Compound  Space group  Functional  Result
Mg5Ni2Si4  C2/m  r2SCAN  unit-cell volume (Z = 2) 360.4 Å³; volume per atom 16.38 Å³
TaVMoC2  R3m  PBE  unit-cell volume (hexagonal axes, Z = 3) 173.7 Å³; volume per atom 11.58 Å³
Si4Te5Se3  I-4  r2SCAN  unit-cell volume 2957 Å³; number of formula units Z 4; volume per atom 61.61 Å³
KNi2Se2  I4/mmm  LDA  unit-cell volume (10 atoms) 183.1 Å³